DFT results

Task: estimate the MACE-MPA-0 (machine-learned potential) result for sodium zinc oxide (Na₂ZnO₂) [#14].
Answer: cell volume V 274.9 Å³ and number of formula units Z 4

Task: estimate the SevenNet-l3i5+D3(BJ) (machine-learned potential) result for AgTaO3 [R-3c].
Answer: cell volume V (hexagonal axes) 367.8 Å³ and number of atoms in the cell 30

Task: estimate the r2SCAN+rVV10 result for Ag₂CuAsSe₄ [#82].
Answer: cell volume V (16 atoms) 382.7 Å³

Q: What does r2SCAN meta-GGA give for TiNi₂Ru intermetallic [#123]?
A: The cell volume V is 49.48 Å³ and the number of formula units Z is 1.